DFT results

Calculations on the lead cadmium hydride Pb$_2$CdH$_6$ in #139 with DFT-LDA yield an E$_f$ of 0.31 eV per atom. With r²SCAN, we obtain for Sr2Rh5Ga4 in Fmmm an E$_f$ of -0.69 eV per atom. With r²SCAN, we obtain for Tb2Fe3Si5 in P4/mnc an E$_f$ of -0.57 eV per atom. Calculations on LaSeS in #8 with GGA-PBEsol yield an E$_f$ of -1.77 eV per atom. With PBEsol+SOC, we obtain for MgSn2Sb2 in R-3m (remark: doubtful: it includes the strain energy of another functional's geometry) an E$_f$ of -0.12 eV per atom. Calculations on the titanium molybdenum germanide TiMoGe in #129 with GGA-PBEsol yield an E$_f$ of -0.24 eV per atom. With GGA-PBEsol, we obtain for RbKH$_2$Cl$_4$ in #97 an E$_f$ of -1.34 eV per atom. With r²SCAN, we obtain for the Ti-Ta-Nb compound Ti$_8$TaNb$_6$ in #148 an E$_f$ of 0.08 eV per atom. Calculations on the Sc-Al-In compound ScAlIn in #216 with GGA-PBEsol yield an E$_f$ of -0.14 eV per atom. Calculations on the Cu-Au-In compound CuAuIn$_3$ in #10 with r²SCAN yield an E$_f$ of -0.08 eV per atom. Calculations on NiSiO$_4$ in #8 with r2SCAN+U yield an E$_f$ of -1.96 eV per atom. As measured, YAlO3 (perovskite, Pnma) has a formation enthalpy of -1813.4 kJ/mol (298 K). With DFT-LDA, we obtain for the yttrium aluminum oxide YAlO$_3$ in #26 an E$_f$ of -3.68 eV per atom.